We ran r2SCAN shifted to the HSE06 gap on BO₂TeY (Cmc2₁, #36) and found that its theoretical optical absorption onset relative to E_g is 0.75 eV, its direct absorption edge (α = 10 μm⁻¹) is 3.25 eV, its direct-transition absorption coefficient α(589 nm) is 0.00 per μm and its η_max of an ideal 0.5 μm thick solar cell (direct transitions only) is 4.7 %.
When Ba₃Bi₂ (R3̄c, #167) is calculated with r2SCAN+rVV10 shifted to the HSE06 gap, the theoretical optical absorption onset relative to E_g is 0.13 eV, the direct absorption edge (α = 10 μm⁻¹) is 1.84 eV, the direct-transition absorption coefficient α(589 nm) is 29 per μm and the η_max of an ideal 0.5 μm thick solar cell (direct transitions only) is 27.7 %.